First-principles data

Crystal & Symmetry & Functional & Result \\
\hline
LaNiRh & #187 & r2SCAN meta-GGA & interband ε2 (3 eV) 18; interband ε2 (5 eV) 7.4 \\
HfNiGa & #189 & r2SCAN meta-GGA & volume 15.2 Å³ per atom \\
Ti$_3$BiTe & #129 & r2SCAN meta-GGA & formation energy -0.36 eV per atom \\
LiCd$_2$GaS$_4$ & #121 & r2SCAN meta-GGA & energy above hull 6 meV/atom; cohesive energy 3.29 eV/atom; density 3.93 g/cm³ \\